Calculated properties

SCAN run on Cd2MgSTeSe in C2/c, no. 15 (remark: doubtful: it includes the strain energy of another functional's geometry) finished: energy of mixing from MgCd2SSe2 and MgCd2STe2 in the Immm structure = 7.903 meV/atom